{"compound": "Rh12Sc3Ta", "space_group": "P4/mmm", "method": "DFT (r2SCAN)", "ρ × λ (worst axis) [×10⁻¹⁶ Ω m²]": 10.8}